According to r²SCAN, a neutral missing oxygen atom (VO) in rhombohedral LaAl₃(BO₃)₄ [R32, #155] (18f site at (0.03, 0.22, 0.2), O-rich conditions) has a formation energy before geometry optimization of 7.05 eV and a net moment change of 0.0 Bohr magnetons.

According to r²SCAN, a neutral missing boron atom (VB) in orthorhombic Ho₃ReB₇ [Cmcm, #63] (4c position, (x, y, z) = (0, 0.46, 0.25), boron-rich environment) has a formation energy before geometry optimization of 3.05 eV.

At the r²SCAN level, a neutral missing tellurium atom (VTe) in hexagonal Sc₆IrTe₂ [P6̄2m, #189] (at the Te-rich extreme) shows a formation energy before geometry optimization of 4.35 eV.